First-principles data

## normal spinel dimagnesium titanate, Nb at the Ti position (Nb(Ti))
r²SCAN with HSE06 band edges results
PL band width W(300 K) for hole capture by the 0 state: 0.80 eV

## sodium lutetium sulfide (#166), Ni at the Lu position (Ni(Lu))
DD-RSH-CAM results
charge-state transition level (0/−) referenced to the VBM: 0.49 eV
charge-state transition level (0/−) under the CBM: 3.52 eV

## Ba2Nb2O7 (#12), under uniaxial strain of +3% in the [010] direction
GGA-PBEsol results
softest optical mode frequency at q = 0 (negative if unstable): 57.42 cm^-1
average electronic part of the relative permittivity: 3.340
mean long-wavelength refractive index: 1.827

## RhPd3Pt8 (#1)
r²SCAN results
closest Pt–Pt contact distance: 2.74 Å
minimum rhodium–platinum bond distance d_min: 2.74 Å
minimum palladium–platinum bond distance d_min: 2.75 Å

## Zr2Fe (Pnma)
r²SCAN results
ρ × λ (worst axis): 37.3 ×10⁻¹⁶ Ω m²

## Cs2Te5 (#63)
r²SCAN+rVV10 results
remark: without LO-TO splitting
highest phonon wavenumber at q = 0 (without LO–TO splitting): 172 cm^-1

## Be2SnSiAs4 (#82)
r²SCAN results
absolute value of the nuclear quadrupole coupling constant of arsenic: 138 MHz
frequency of the uppermost As NQR line: 72.8 MHz

## Rb2Cu2PuSe4 (#12)
r²SCAN+rVV10 results
magnetic moment: 0.00 μB per atom

## Rb2CeAu2Se4 (#12)
r²SCAN+rVV10 shifted to the HSE06 gap results
calculated energy difference ΔE (absorption onset minus band gap): 0.16 eV
E_onset (direct absorption, α = 10/μm): 1.68 eV
absorption coefficient at 589 nm from direct transitions: 15 per μm
ideal solar cell efficiency for a 0.5 μm thick absorber with direct absorption only: 24.1 %

## SrCu4Ge2 (#65)
r²SCAN results
colour parameter L*: 78
CIE a*: 1
b* (CIELAB color): 9
colour coordinate C* (CIELAB): 9

## BaCu2GaS4 (I-42m)
r²SCAN results
formation energy: -1.00 eV/atom

## YPdGa2Al4 (#123)
MACE-MPA-0 (machine-learned potential) results
mean atomic volume: 18.5 Å3/atom

## BaPaTaS6 (#163)
r²SCAN+rVV10 results
formation energy: -1.66 eV/atom

## Ta3In (P4/mmm), (110) surface, 7.2 Å film
GGA-PBEsol results
N(E) within ~0.2 eV of EF: 0.965 states/eV per atom

## CsRbFeCl4 (#2)
r²SCAN+U+rVV10 results
energy separation to the next valence band of the same spin: 0.00 eV

## LuCl(OH)2 bilayer (space group No. 62)
r²SCAN+rVV10 results
remark: this method failed a lab check: normal stiffness
normal stiffness per unit area: 165 GPa/nm

## CoNi6Cu2 (#187)
r²SCAN results
imaginary part of the interband dielectric function at 0.5 eV: 75
imaginary part of the interband dielectric function at 0.75 eV: 47
imaginary part of the interband dielectric function at 1 eV: 34
imaginary part of the interband dielectric function at 1.25 eV: 31
imaginary part of the interband dielectric function at 1.5 eV: 29
imaginary part of the interband dielectric function at 2 eV: 21

## Cu2Ga2TeSe3 (#5), holes in the valence band
HSE06 with spin–orbit coupling results
thermoelectric power at 600 K and a carrier density of 1e+18 cm⁻³: 585 μV K⁻¹
thermoelectric power at 600 K and a carrier density of 1e+19 cm⁻³: 389 μV K⁻¹
thermoelectric power at 600 K and a carrier density of 1e+20 cm⁻³: 210 μV K⁻¹
thermoelectric power at 600 K and a carrier density of 1e+21 cm⁻³: 91 μV K⁻¹

## CaY5Zn6 (#65)
r²SCAN results
optical reflectivity R at 450 nm: 48 %
optical reflectivity R at 550 nm: 49 %
optical reflectivity R at 633 nm: 49 %
optical reflectivity R at 650 nm: 49 %

## MoOF2 (#71)
r²SCAN+U+rVV10 results
elastic constant C44: 5.4 GPa
elastic constant C55: 14.9 GPa
elastic constant C66: 41.0 GPa

## KLiSi2O5 (P21), electrons
HSE06 with spin–orbit coupling results
thermoelectric power at 600 K and a carrier density of 1e+18 cm⁻³: -495 μV K⁻¹
thermoelectric power at 600 K and a carrier density of 1e+19 cm⁻³: -300 μV K⁻¹
thermoelectric power at 600 K and a carrier density of 1e+20 cm⁻³: -125 μV K⁻¹

## Rb2MoO2S2 (#15)
r²SCAN+rVV10 results
rms displacement u_rms of O along [100] at T = 298 K: 0.165 Å
b-axis RMS displacement of O at 298 K: 0.155 Å
u_rms of O along c at 298 K: 0.157 Å
rms displacement u_rms of S along [100] at T = 298 K: 0.176 Å
b-axis RMS displacement of S at 298 K: 0.144 Å
u_rms of S along c at 298 K: 0.142 Å

## Be4SeO3 (#215)
r²SCAN results
static k value: 12.4

## Pd3Cu5 (#65)
r²SCAN results
plasma frequency ωp: 6.34 eV
RMS Fermi velocity: 7.72 ×10⁵ m/s
ρ0λ product: 10.1 ×10⁻¹⁶ Ω m²
lowest Drude plasma frequency: 6.22 eV
Drude plasma energy (maximum over directions): 6.43 eV
product of resistivity and electron mean free path along the most favourable axis: 9.99 ×10⁻¹⁶ Ω m²